Fe3 O8 (R-3m) by PBEsol+DMFT at 600 K => magnetic-ion share of the DMFT DOS at the gap edge where that share is smaller (0 if gapless or if a wide band sets the gap) 0.00 %
NaSc3Ti5V6N15 (C2), double counting: fixed, bands: r2scan, kelvin: 600 by r²SCAN+DMFT at 600 K with a fixed double counting => magnetic-ion share of the DMFT DOS at the gap edge where that share is smaller (0 if gapless or if a wide band sets the gap) 0.00 %
Co1 Mn1 Si2 (P2_1) by r²SCAN+DMFT at 600 K with a fixed double counting => magnetic-ion share of the DMFT DOS at the gap edge where that share is smaller (0 if gapless or if a wide band sets the gap) 0.00 %
2H-NbSe2 (P6_3/mmc) by PBEsol+DMFT at 600 K with a fixed double counting => magnetic-ion share of the DMFT DOS at the gap edge where that share is smaller (0 if gapless or if a wide band sets the gap) 0.00 %
Ga1 Mn1 Ni2 (I4/mmm) by PBEsol+DMFT at 600 K with a fixed double counting => magnetic-ion share of the DMFT DOS at the gap edge where that share is smaller (0 if gapless or if a wide band sets the gap) 0.00 %, average long-lived magnetic moment of the Mn atoms from DMFT 3.46 Bohr magnetons
Fe1 Ge1 Rh2 (I4/mmm) by PBEsol+DMFT at 600 K with a fixed double counting => magnetic-ion share of the DMFT DOS at the gap edge where that share is smaller (0 if gapless or if a wide band sets the gap) 0.00 %, average long-lived magnetic moment of the Fe atoms from DMFT 2.80 Bohr magnetons
FeCoPd2As2 (P-4m2), double counting: fixed, bands: r2scan, kelvin: 600 by r²SCAN+DMFT at 600 K with a fixed double counting => magnetic-ion share of the DMFT DOS at the gap edge where that share is smaller (0 if gapless or if a wide band sets the gap) 0.00 %
Li5 N3 Ni3 (P-62m) by r²SCAN+DMFT at 600 K => magnetic-ion share of the DMFT DOS at the gap edge where that share is smaller (0 if gapless or if a wide band sets the gap) 0.00 %